Simulation summary

## orthorhombic Ag$_2$CuSeO$_4$ (space group #69)
r2SCAN+rVV10 results
volume of the conventional unit cell: 427.5 Å³
number of atoms in the cell: 32
volume per atom: 13.36 Å³

## monoclinic Ra$_2$Sr$_4$NiPdO$_{10}$ (space group #12)
PET-MAD-S 1.6 (machine-learned potential) results
cell volume: 545.0 Å³
number of formula units Z: 2

## CaCrO3 (space group Pm-3m)
GGA-PBEsol results
remark: not the ground state
unit cell volume (Z = 1): 51.45 Å³
volume per atom: 10.29 Å³

## orthorhombic BaTa$_2$O$_6$ (space group #38)
r²SCAN results
unit cell volume (18 atoms): 265.1 Å³

## tetragonal SmCdSn (space group #139)
r²SCAN results
volume of the unit cell (Z = 4): 315.0 Å³
volume per atom: 26.25 Å³

## BeCu2SiS4 (space group I-42m)
LDA results
cell volume: 253.3 Å³
number of atoms in the cell: 16

## hexagonal Zr$_2$Rh$_2$GaAl (space group #187)
optPBE-vdW results
volume of the unit cell: 101.5 Å³
number of formula units Z: 1

## L12 Ag3Au (space group Pm-3m)
r²SCAN results
unit cell volume: 69.22 Å³
number of formula units Z: 1

## rhombohedral Al$_2$NP (space group #160)
GGA-PBEsol results
unit-cell volume (hexagonal axes): 179.3 Å³
number of formula units Z: 3

## cubic HfCr$_2$ (space group #227)
r²SCAN results
conventional cell volume: 376.8 Å³
number of atoms in the cell: 24

## hexagonal BaFe$_2$Al$_9$ (space group #191)
r²SCAN results
volume of the conventional unit cell: 217.0 Å³
number of atoms in the cell: 12

## monoclinic Hf$_2$Te$_3$Se$_3$ (space group #6)
rVV10 results
volume of the unit cell: 218.7 Å³
number of formula units Z: 1

## orthorhombic Mg$_3$Pt$_3$Zn$_2$ (space group #71)
r²SCAN results
volume of the unit cell (Z = 2): 243.2 Å³

## hexagonal Zr$_5$Ge$_3$ (space group #193)
r²SCAN results
volume of the conventional unit cell (Z = 2): 317.8 Å³

## Pt4GeSi3 (space group P21/m)
SevenNet-0 (machine-learned potential) results
cell volume V: 253.5 Å³
number of formula units Z: 2
volume per atom: 15.84 Å³

## rhombohedral YNi$_2$Cu (space group #166)
PET-OMat-S (machine-learned potential) results
unit cell volume (hexagonal axes, 12 atoms): 193.3 Å³

## Nb2GaC MAX phase (space group P63/mmc)
PET-MAD-S 1.6 (machine-learned potential) results
volume of the unit cell: 115.8 Å³
number of atoms in the cell: 8

## monoclinic Ca$_2$SnSiO$_6$ (space group #12)
B3LYP results
volume of the unit cell: 220.5 Å³
number of formula units Z: 2
volume per atom: 11.03 Å³

## hexagonal ZnS
LDA results
volume of the unit cell (4 atoms): 74.85 Å³

## Au2LiZn4 (space group R-3m)
r²SCAN results
cell volume (hexagonal axes): 336.7 Å³
number of atoms in the cell: 21

## BaO (space group P63/mmc)
SCAN+rVV10 results
cell volume: 98.02 Å³
number of atoms in the cell: 4
volume per atom: 24.50 Å³

## tetragonal NaCrTe (space group #129)
r2SCAN+rVV10 results
cell volume V: 144.5 Å³
number of atoms in the cell: 6
volume per atom: 24.08 Å³

## tetragonal CdHg$_2$S$_3$ (space group #119)
LDA results
unit-cell volume: 292.5 Å³
number of atoms in the cell: 12

## tetragonal ScMo$_2$Al$_4$ (space group #139)
MS1 results
volume of the conventional unit cell (14 atoms): 232.4 Å³